1. monoclinic La1 O9 Ta3 (space group C2/m, monoclinic), substitutional F on the O site, Wyckoff 4i, at 0.32 0 0.0 in direct coordinates: r²SCAN with HSE06 band edges trap level E_t − E_v (0/+) 3.79 eV, trap depth E_c − E_t (0/+) 0.00 eV
2. MgHgZn2Se4 (space group I-42m), Li on Mg's site: DD-RSH-CAM trap level E_t − E_v (−/+) 0.65 eV, trap depth E_c − E_t (−/+) 1.87 eV
3. Si, defect pair of a vanadium interstitial and substitutional Au: HSE06 trap level E_t − E_v (+/2+) 0.10 eV, trap depth E_c − E_t (+/2+) 1.05 eV, trap level E_t − E_v (0/+) 0.30 eV, trap depth E_c − E_t (0/+) 0.84 eV, trap level E_t − E_v (−/0) 0.72 eV, trap depth E_c − E_t (−/0) 0.43 eV
4. Na3Ag3W2O6F6 (space group R-3), Na vacancy, site 3a at 0 0 0: r²SCAN with HSE06 band edges (remark: further charges may be stable) trap level E_t − E_v (−/0) 1.15 eV, trap depth E_c − E_t (−/0) 2.87 eV
5. low quartz (SiO2), defect pair of a K interstitial and substitutional Mg on the Si site: HSE06 (remark: the host may rearrange around Mg_Si–K_i(+1); Mg_Si–K_i(+1) may not be converged) trap level E_t − E_v (0/+) 2.22 eV, trap depth E_c − E_t (0/+) 5.56 eV
6. rhombohedral In1 S6 Sc1 Y2 (space group R3, rhombohedral), S-site vacancy, 9b (0.04, 0.68, 0.27): r²SCAN with HSE06 band edges (remark: further charges may be stable) trap level E_t − E_v (0/2+) 1.58 eV, trap depth E_c − E_t (0/2+) 1.06 eV
7. monoclinic As2 O9 Zn4 (space group P21/c, monoclinic), O-site vacancy, at (0.49, 0.17, 0.01) on a 4e lattice site: r²SCAN with HSE06 band edges (remark: further charges may be stable) trap level E_t − E_v (0/2+) 2.66 eV, trap depth E_c − E_t (0/2+) 1.15 eV
8. YSc3O6 (space group Ia-3), interstitial H: HSE06 trap level E_t − E_v (−/+) 3.59 eV, trap depth E_c − E_t (−/+) 1.83 eV
9. BaZrO3 (space group R-3c), Zr vacancy: r²SCAN with HSE06 band edges trap level E_t − E_v (0/+) 1.33 eV, trap depth E_c − E_t (0/+) 3.37 eV, trap level E_t − E_v (4−/0) 1.40 eV, trap depth E_c − E_t (4−/0) 3.30 eV
10. Ag7PS6 (space group P213), Ag vacancy, site 12b at 0.02 0.35 0.32: r²SCAN with HSE06 band edges trap level E_t − E_v (−/0) 0.12 eV, trap depth E_c − E_t (−/0) 1.85 eV
11. monoclinic Ba3 F3 N1 (space group P21/m, monoclinic), substitutional S on the F site, at (0.65, 0.25, 0.61) on a 2e lattice site: HSE06 (remark: further charges may be stable) trap level E_t − E_v (−/0) 0.61 eV, trap depth E_c − E_t (−/0) 1.66 eV
12. diamond-cubic Ge (space group Fd-3m), S on Ge's site next to interstitial O: HSE06 trap level E_t − E_v (+/2+) 0.27 eV, trap depth E_c − E_t (+/2+) 0.47 eV, trap level E_t − E_v (0/+) 0.43 eV, trap depth E_c − E_t (0/+) 0.32 eV
13. rhombohedral Bi6 O12 Se1 (space group R-3, rhombohedral), substitutional N on the O site, 18f site at (0.04, 0.16, 0.89): HSE06 trap level E_t − E_v (2+/3+) 0.59 eV, trap depth E_c − E_t (2+/3+) 2.44 eV, trap level E_t − E_v (−/0) 1.84 eV, trap depth E_c − E_t (−/0) 1.18 eV
14. Ga7AlP8 (space group F-43m), Ga vacancy, site 4a at 0 0 0: r²SCAN with HSE06 band edges (remark: further charges may be stable) trap level E_t − E_v (2−/−) 1.09 eV, trap depth E_c − E_t (2−/−) 1.18 eV, trap level E_t − E_v (3−/2−) 1.34 eV, trap depth E_c − E_t (3−/2−) 0.93 eV
15. monoclinic HfO2 (space group P21/c), C on Hf's site: r²SCAN with HSE06 band edges trap level E_t − E_v (0/+) 1.00 eV, trap depth E_c − E_t (0/+) 4.68 eV, trap level E_t − E_v (2−/0) 4.13 eV, trap depth E_c − E_t (2−/0) 1.56 eV, trap level E_t − E_v (4−/2−) 4.77 eV, trap depth E_c − E_t (4−/2−) 0.92 eV
16. monoclinic H1 Nd1 O5 S1 (space group P21/c, monoclinic), substitutional Zr on the Nd site: r²SCAN with HSE06 band edges (remark: 4f levels left out) trap level E_t − E_v (0/+) 4.98 eV, trap depth E_c − E_t (0/+) 2.40 eV, trap level E_t − E_v (−/0) 6.63 eV, trap depth E_c − E_t (−/0) 0.75 eV
17. CaTiGeO5 (space group C2/c), O vacancy, site 4e at 0 0.07 0.25: r²SCAN with HSE06 band edges (remark: further charges may be stable; By its imaginary polar vibration the perfect crystal would distort at 0 K, and these numbers are for the undistorted form) trap level E_t − E_v (+/2+) 3.92 eV, trap depth E_c − E_t (+/2+) 0.56 eV
18. orthorhombic Pd3 Se8 Ta2 (space group Pbam, orthorhombic), substitutional As on the Se site, 4g site at (0.03, 0.84, 0): r²SCAN with HSE06 band edges trap level E_t − E_v (−/0) 0.49 eV, trap depth E_c − E_t (−/0) 0.75 eV
19. tetragonal As5 Co5 Ta4 (space group I-4, tetragonal), substitutional Sn on the As site, 8g site at (0.09, 0.21, 0.75): r²SCAN with HSE06 band edges (remark: further charges may be stable) trap level E_t − E_v (−/0) 0.95 eV, trap depth E_c − E_t (−/0) 0.94 eV
20. Na3As (space group P63/mmc), O on As's site: HSE06 trap level E_t − E_v (0/+) 0.74 eV, trap depth E_c − E_t (0/+) 0.00 eV
21. tetragonal K4 Nb8 O34 P4 Si1 (space group P-4m2, tetragonal), substitutional Ba on the K site, crystallographic site 1a located at 0, 0, 0: HSE06 (remark: By its imaginary polar vibration the perfect crystal would distort at 0 K, and these numbers are for the undistorted form) trap level E_t − E_v (0/+) 3.48 eV, trap depth E_c − E_t (0/+) 0.00 eV
22. clinoenstatite-type MgGeO3, Mg self-interstitial: HSE06 (remark: further charges may be stable) trap level E_t − E_v (0/2+) 3.10 eV, trap depth E_c − E_t (0/2+) 1.49 eV
23. aragonite CaCO3, O-site vacancy, 8d: 0.09, 0.03, 0.82: DD-RSH-CAM trap level E_t − E_v (+/2+) 3.66 eV, trap depth E_c − E_t (+/2+) 5.40 eV, trap level E_t − E_v (0/+) 4.37 eV, trap depth E_c − E_t (0/+) 4.68 eV, trap level E_t − E_v (−/0) 6.80 eV, trap depth E_c − E_t (−/0) 2.26 eV
24. trirutile-type MgTa2O6, substitutional Ti on the Ta site: r²SCAN with HSE06 band edges (remark: further charges may be stable) trap level E_t − E_v (−/0) 0.61 eV, trap depth E_c − E_t (−/0) 3.79 eV, trap level E_t − E_v (2−/−) 3.98 eV, trap depth E_c − E_t (2−/−) 0.42 eV